| Formula | Method | Interfacial energy per unit area (γ$_{int}$) [J/m²] |
|---|---|---|
| Sc$_{3}$Si$_{5}$–Si (001) interface | DFT (r2SCAN) | 0.93 |